Calculated properties

| formula | symmetry | theory | result |
|---|---|---|---|
| hexagonal ZnS | - | PET-MAD-S 1.6 (machine-learned potential) | unit cell volume 78.43 Å³; number of formula units Z 2 |
| tetragonal TaScSr2O6 | P4/mmm | PBEsol | unit cell volume 132.1 Å³; number of atoms in the cell 10 |